| Crystal | Symmetry | Method | Result |
|---|---|---|---|
| Ba2NiIrO6 | Fm-3m | r2SCAN+U and HSE06 | highest longitudinal-optic (LO) polar mode frequency 690 cm-1 |
| Zn2ZrTi3O10 | Cm | G0W0+BSE | binding energy of the first direct exciton 0.847 eV; lowest dipole-allowed exciton energy 4.174 eV; refractive index at λ = 589 nm from the Bethe–Salpeter equation 2.179 |
| cubic Ag(111)/cubic AlSb(110) | - | r2SCAN+rVV10 | shortest film–substrate distance 2.54 Å; interface dipole barrier -0.0650 eV |
| Hf4ZnO2S | P-6m2 | MACE-MPA-0 (machine-learned potential) | C44 61.85 GPa; Poisson's ratio νH in the Hill approximation 0.347; longitudinal acoustic velocity (polycrystalline average) 4.256 km/s; polycrystalline shear wave velocity 2.061 km/s; Debye temperature from elastic constants 279.2 K |